Calculated properties

1. Cu2HgI3Br in Cm: r2SCAN + spin-orbit coupling r2SCAN gap with the coupling 0.67 eV
2. F6Fr2LiMo in Fm-3m: r2SCAN+U energy of formation -2.95 eV/atom
3. hexagonal antiperovskite Ba3BiN: r²SCAN bulk modulus 27 GPa
4. AlRuY4 in C2/c: r²SCAN quadrupole coupling size (Al) 8.27 MHz, highest NQR line (Al) 2.43 MHz
5. O3TiV in C2/m: r2SCAN+U calculated Kane energy of the transition across the least direct gap 0.11 eV, calculated height of the onset of absorption above the band gap 0.03 eV, birefringence at 589 nm 1.412, refractive index at 589 nm 1.78
6. cesium platinide (Cs2Pt) in P63/mmc, free carriers (electrons): r2SCAN + spin-orbit coupling Seebeck coefficient at 900 K (doping 1e+18 per cm³) -767 μV/K, Seebeck coefficient at 900 K (doping 1e+19 per cm³) -570 μV/K, Seebeck coefficient at 900 K (doping 1e+20 per cm³) -372 μV/K, Seebeck coefficient at 900 K (doping 1e+21 per cm³) -175 μV/K
7. VNi2Ga/InAs(110) interface: r²SCAN interface energy 0.70 J/m²
8. BaLa2S5Zn in I4/mcm, vanadium substitutional on Zn, in the growth that favours it most: r2SCAN with HSE06 band edges (remark: further charges may be stable) formation energy with Fermi level at valence band top (charge +3) -1.95 eV, formation energy with Fermi level at valence band top (charge +2) -1.60 eV, formation energy with Fermi level at valence band top (charge +1) -0.79 eV, formation energy with Fermi level at valence band top (charge 0) 0.68 eV